Simulation summary

crystal; space group; system; functional; result
Al₂GaCa; No. 62; -; DFT (r2SCAN); "interband contribution to ε2 at 3 eV 21; interband contribution to ε2 at 5 eV 5.7"
GaInAg₂Te₄; No. 82; temperature: 900, bands: hse06, carriers: electrons, doping: 19; AMSET without the carriers' screening of phonons (r²SCAN's bands fitted to HSE06's, with spin-orbit coupling); "Fröhlich scattering fraction for electrons in the impurity-free crystal at 900 K 88 %; polar optical phonon scattering rate of electrons in the pure crystal at 900 K 42.6 per ps; electrical conductivity at an electron concentration of 10¹⁹ cm⁻³ and 900 K (AMSET) 273 S/cm; S (AMSET, ne = 10¹⁹ cm⁻³, T = 900 K) -162 uV/K"
Ga₂Ca₃O₆; No. 139; -; DFT-PBEsol; "lowest ω_opt(Γ) (< 0 if imaginary) 64.71 cm⁻¹; mean electronic dielectric constant ε∞ 4.085; long-wavelength index of refraction (isotropic average) 2.021; optical anisotropy Δn (ne − no) -0.059"
Bi₂NiZr₆ (11-20) surface; No. 189; treated as non-magnetic; DFT (r2SCAN); surface energy γ 1.4 J/m^2